Calculations on Sn3Ge3N8 [P-6] with MACE-MPA-0 (machine-learned potential) yield a conventional cell volume of 205.8 Å³ and a number of formula units Z of 1.

With r2SCAN+rVV10, we obtain for Pb3Bi2O3 [P21/m] a conventional cell volume (Z = 2) of 396.8 Å³.